Calculated properties

HfW₃O₈ (space group P3m1) | r2SCAN+U | total magnetic moment: 0.00 μB per formula unit
CoNi₃ (space group I4/mmm) | GAM | total magnetic moment: 3.88 μB per formula unit
YPtAl (space group P-62m) | r2SCAN | total magnetic moment: 0.00 μB per formula unit
Sr2Mn17C3 (space group R-3m) | PBE (remark: another spin order may be lower) | total magnetic moment: 4.64 μB per formula unit
Li₂BaTe₂ (space group I4/mmm) | r2SCAN+rVV10 | total magnetic moment: 0.00 μB per formula unit
LiCo₂Sb₆ (space group R3̄) | r2SCAN | total magnetic moment: 0.00 μB per formula unit
Ba₄Rh (space group Cmce) | r2SCAN+rVV10 | total magnetic moment: 0.44 μB per formula unit
SrAgP (space group P6₃/mmc) | PBE | total magnetic moment: 0.00 μB per formula unit
VFe₃O₆ (space group R3) | HSE06 (remark: not the ground state; doubtful) | total magnetic moment: 13.0 μB per formula unit
WO₃ (tungsten trioxide) (space group P3̄) | HSE06 | total magnetic moment: 0.00 μB per formula unit
V₇Fe₆ (space group R3̄m) | r2SCAN (remark: doubtful) | total magnetic moment: 8.87 μB per formula unit
Ho₃Fe₂Ge₄ (space group C2/m) | r2SCAN (remark: 4f moments left out) | total magnetic moment: 0.00 μB per formula unit
MnTiBr5 (space group C2/m) | r2SCAN+U+rVV10 | total magnetic moment: 0.00 μB per formula unit
pyrochlore Dy₂Pt₂O₇ | HSE06 (remark: 4f moments left out) | total magnetic moment: 0.00 μB per formula unit
pyrite-type GeN₂ | r2SCAN+rVV10 | total magnetic moment: 0.00 μB per formula unit
MgHgI₂ (space group P3̄m1) | r2SCAN+rVV10 | total magnetic moment: 0.00 μB per formula unit
TiCrCo2Sb2 (space group R3m) | vdW-DF (remark: another spin order may be lower) | total magnetic moment: 2.00 μB per formula unit
CaRuPb₂O₆ (space group R3̄) | OFR2 | total magnetic moment: 1.82 μB per formula unit
HgCd2O3 (space group C2/m) | r2SCAN | total magnetic moment: 0.00 μB per formula unit
Ca2GaTaO6 (space group P21/m) | r2SCAN | total magnetic moment: 0.00 μB per formula unit
Pd₅O₂F₆ (space group P4̄2m) | r2SCAN (remark: the magnetic order is undecided) | total magnetic moment: 0.57 μB per formula unit
HFeS₂ (space group Cmcm) | PBEsol (remark: another spin order may be lower) | total magnetic moment: 0.60 μB per formula unit
ZrNbRu₂ (space group Fm3̄m) | r2SCAN | total magnetic moment: 0.27 μB per formula unit
Ge₃N₄ (germanium nitride) (space group P31c) | r2SCAN | total magnetic moment: 0.00 μB per formula unit